Values from experiment

- FeGe (hexagonal, for Fe): ordered moment (experimental) 1.7 μB